| compound | space group | theory | result |
|---|---|---|---|
| K3GdAt6 | C2 | r2SCAN+rVV10 | principal EFG component V_zz at the Gd site 1.98 ×10²¹ V/m²; η_Q(Gd) 0.81; absolute value of the nuclear quadrupole coupling constant of gadolinium 60.9 MHz; frequency of the uppermost Gd NQR line 33.6 MHz |
| Rb2PbO3 | Cmc21 | DFT-r2SCAN | principal EFG component V_zz at the Rb site -2.30 ×10²¹ V/m²; η_Q(Rb) 0.61; absolute value of the nuclear quadrupole coupling constant of rubidium 7.43 MHz; frequency of the uppermost Rb NQR line 3.93 MHz; principal EFG component V_zz at the Pb site -18.3 ×10²¹ V/m²; η_Q(Pb) 0.48 |
| YNbB4 | Immm | DFT-r2SCAN | principal EFG component V_zz at the B site 0.42 ×10²¹ V/m²; η_Q(B) 0.99; absolute value of the nuclear quadrupole coupling constant of boron 0.417 MHz; frequency of the uppermost B NQR line 0.240 MHz |
| HgCdOSe | Pca21 | DFT-r2SCAN | principal EFG component V_zz at the Se site 12.5 ×10²¹ V/m²; η_Q(Se) 0.20 |
| CaPaMo2O8 | I-4 | r2SCAN+U | principal EFG component V_zz at the Ca site 0.125 ×10²¹ V/m²; η_Q(Ca) 0.00; absolute value of the nuclear quadrupole coupling constant of calcium 0.123 MHz; frequency of the uppermost Ca NQR line 0.026 MHz |
| Y2NiZn3 | Pmm2 | DFT-r2SCAN | principal EFG component V_zz at the Ni site 5.40 ×10²¹ V/m²; η_Q(Ni) 0.07; absolute value of the nuclear quadrupole coupling constant of nickel 21.1 MHz; frequency of the uppermost Ni NQR line 10.6 MHz |
| ScPd5Al2 | I4/mmm | DFT-r2SCAN | principal EFG component V_zz at the Sc site -0.68 ×10²¹ V/m²; η_Q(Sc) 0.00; absolute value of the nuclear quadrupole coupling constant of scandium 3.63 MHz; frequency of the uppermost Sc NQR line 0.777 MHz; principal EFG component V_zz at the Al site -0.76 ×10²¹ V/m²; η_Q(Al) 0.00 |
| FrRbAg2Po2 | P-3m1 | r2SCAN+rVV10 | principal EFG component V_zz at the Fr site -14.4 ×10²¹ V/m²; η_Q(Fr) 0.00; principal EFG component V_zz at the Rb site -1.02 ×10²¹ V/m²; η_Q(Rb) 0.00; absolute value of the nuclear quadrupole coupling constant of rubidium 3.29 MHz; frequency of the uppermost Rb NQR line 1.64 MHz |
| K3TcO4 | Pmn2_1 | DFT-r2SCAN | principal EFG component V_zz at the Tc site 8.76 ×10²¹ V/m²; η_Q(Tc) 0.36; absolute value of the nuclear quadrupole coupling constant of technetium 27.3 MHz; frequency of the uppermost Tc NQR line 4.51 MHz |
| Sc4NiRh | C2/c | DFT-r2SCAN | principal EFG component V_zz at the Ni site 0.79 ×10²¹ V/m²; η_Q(Ni) 0.69; absolute value of the nuclear quadrupole coupling constant of nickel 3.09 MHz; frequency of the uppermost Ni NQR line 1.67 MHz; principal EFG component V_zz at the Rh site 6.96 ×10²¹ V/m²; η_Q(Rh) 0.37 |
| SrRhGe2Si | I4mm | DFT-r2SCAN | principal EFG component V_zz at the Ge site 13.6 ×10²¹ V/m²; η_Q(Ge) 0.29; absolute value of the nuclear quadrupole coupling constant of germanium 64.4 MHz; frequency of the uppermost Ge NQR line 10.7 MHz; principal EFG component V_zz at the Si site -3.60 ×10²¹ V/m²; η_Q(Si) 0.00 |
| ZrZn2In | P4/mmm | DFT-r2SCAN | principal EFG component V_zz at the Zr site -2.08 ×10²¹ V/m²; η_Q(Zr) 0.00; absolute value of the nuclear quadrupole coupling constant of zirconium 8.87 MHz; frequency of the uppermost Zr NQR line 2.66 MHz; principal EFG component V_zz at the Zn site 5.15 ×10²¹ V/m²; η_Q(Zn) 0.13 |
| PbInNpCl6 | P-31c | r2SCAN+U | principal EFG component V_zz at the Pb site 3.85 ×10²¹ V/m²; η_Q(Pb) 0.00; principal EFG component V_zz at the In site 0.62 ×10²¹ V/m²; η_Q(In) 0.00; absolute value of the nuclear quadrupole coupling constant of indium 11.5 MHz; frequency of the uppermost In NQR line 1.92 MHz |
| Ba2Ca2Ni3C5 | C2/m | DFT-r2SCAN | principal EFG component V_zz at the Ba site -11.9 ×10²¹ V/m²; η_Q(Ba) 0.15; absolute value of the nuclear quadrupole coupling constant of barium 67.8 MHz; frequency of the uppermost Ba NQR line 34.0 MHz; principal EFG component V_zz at the Ca site -3.89 ×10²¹ V/m²; η_Q(Ca) 0.73 |
| Ta11Ru | Immm | DFT-r2SCAN | principal EFG component V_zz at the Ru site -0.61 ×10²¹ V/m²; η_Q(Ru) 0.53; absolute value of the nuclear quadrupole coupling constant of ruthenium 6.77 MHz; frequency of the uppermost Ru NQR line 1.93 MHz |
| Ca2YPd2 | P4/mbm | DFT-r2SCAN | principal EFG component V_zz at the Pd site -8.80 ×10²¹ V/m²; η_Q(Pd) 0.93; absolute value of the nuclear quadrupole coupling constant of palladium 140 MHz; frequency of the uppermost Pd NQR line 37.6 MHz |
| Pt9ZnGa2 | P4/mmm | DFT-r2SCAN | principal EFG component V_zz at the Zn site 0.10 ×10²¹ V/m²; η_Q(Zn) 0.00; absolute value of the nuclear quadrupole coupling constant of zinc 0.303 MHz; frequency of the uppermost Zn NQR line 0.091 MHz; principal EFG component V_zz at the Ga site -0.08 ×10²¹ V/m²; η_Q(Ga) 0.00 |
| RaUO3 | Imma | r2SCAN+U | principal EFG component V_zz at the Ra site -11.2 ×10²¹ V/m²; η_Q(Ra) 0.76 |
| Ca3YS4 | Cmmm | DFT-r2SCAN | principal EFG component V_zz at the Y site -0.02 ×10²¹ V/m² |
| Tl2FeHfO6 | R3 | r2SCAN+U | principal EFG component V_zz at the Fe site 1.73 ×10²¹ V/m²; η_Q(Fe) 0.00; principal EFG component V_zz at the Hf site -1.12 ×10²¹ V/m²; η_Q(Hf) 0.00; absolute value of the nuclear quadrupole coupling constant of hafnium 91.2 MHz; frequency of the uppermost Hf NQR line 19.5 MHz |
| Ti2NbIr | P42/mmc | DFT-r2SCAN | principal EFG component V_zz at the Ti site 4.50 ×10²¹ V/m²; η_Q(Ti) 0.01; absolute value of the nuclear quadrupole coupling constant of titanium 26.9 MHz; frequency of the uppermost Ti NQR line 5.76 MHz; principal EFG component V_zz at the Nb site 15.1 ×10²¹ V/m²; η_Q(Nb) 0.00 |
| Ti5Ta4Nb2 | P-1 | DFT-r2SCAN | principal EFG component V_zz at the Nb site 1.89 ×10²¹ V/m²; η_Q(Nb) 0.99; absolute value of the nuclear quadrupole coupling constant of niobium 14.6 MHz; frequency of the uppermost Nb NQR line 2.23 MHz |
| YRh2Zn | P4/mmm | DFT-r2SCAN | principal EFG component V_zz at the Y site 1.87 ×10²¹ V/m²; η_Q(Y) 0.00; principal EFG component V_zz at the Rh site -8.02 ×10²¹ V/m²; η_Q(Rh) 0.01; principal EFG component V_zz at the Zn site -1.25 ×10²¹ V/m²; η_Q(Zn) 0.00 |
| Ti5MoAl2 | I4/mmm | DFT-r2SCAN | principal EFG component V_zz at the Mo site 5.25 ×10²¹ V/m²; η_Q(Mo) 0.03; absolute value of the nuclear quadrupole coupling constant of molybdenum 2.79 MHz; frequency of the uppermost Mo NQR line 0.837 MHz; principal EFG component V_zz at the Al site -1.69 ×10²¹ V/m²; η_Q(Al) 0.04 |
| ScMg3 | P6_3/mmc | DFT-r2SCAN | principal EFG component V_zz at the Sc site 1.03 ×10²¹ V/m²; η_Q(Sc) 0.03; absolute value of the nuclear quadrupole coupling constant of scandium 5.49 MHz; frequency of the uppermost Sc NQR line 1.18 MHz; principal EFG component V_zz at the Mg site 0.67 ×10²¹ V/m²; η_Q(Mg) 0.70 |
| Ba3In2O5F2 | I4/mmm | DFT-r2SCAN | principal EFG component V_zz at the In site 9.91 ×10²¹ V/m²; η_Q(In) 0.00; absolute value of the nuclear quadrupole coupling constant of indium 185 MHz; frequency of the uppermost In NQR line 30.8 MHz; principal EFG component V_zz at the F site 0.66 ×10²¹ V/m²; η_Q(F) 0.00 |
| Sc6SiP2S3 | C2/m | DFT-r2SCAN | principal EFG component V_zz at the Si site 0.49 ×10²¹ V/m²; η_Q(Si) 0.82; principal EFG component V_zz at the P site 0.19 ×10²¹ V/m²; η_Q(P) 0.02 |
| Ca3Ac2Sb3O14 | C2/m | DFT-r2SCAN | principal EFG component V_zz at the Ac site 20.2 ×10²¹ V/m²; η_Q(Ac) 0.98 |
| CoSn4Bi | C2/c | DFT-r2SCAN | principal EFG component V_zz at the Co site 0.92 ×10²¹ V/m²; η_Q(Co) 0.51; absolute value of the nuclear quadrupole coupling constant of cobalt 9.34 MHz; frequency of the uppermost Co NQR line 1.95 MHz; principal EFG component V_zz at the Bi site 31.8 ×10²¹ V/m²; η_Q(Bi) 0.40 |
| YMg14Nb | Amm2 | DFT-r2SCAN | principal EFG component V_zz at the Y site 2.69 ×10²¹ V/m²; η_Q(Y) 0.66; principal EFG component V_zz at the Nb site 3.30 ×10²¹ V/m²; η_Q(Nb) 0.30; absolute value of the nuclear quadrupole coupling constant of niobium 25.6 MHz; frequency of the uppermost Nb NQR line 4.23 MHz |
| Y2RhIrGe2 | Pmc2_1 | DFT-r2SCAN | principal EFG component V_zz at the Rh site 5.10 ×10²¹ V/m²; η_Q(Rh) 0.62 |
| MgHgI2 | R-3m | r2SCAN+rVV10 | principal EFG component V_zz at the Mg site -0.055 ×10²¹ V/m²; η_Q(Mg) 0.00; absolute value of the nuclear quadrupole coupling constant of magnesium 0.264 MHz; frequency of the uppermost Mg NQR line 0.079 MHz; principal EFG component V_zz at the I site -0.38 ×10²¹ V/m²; η_Q(I) 0.00 |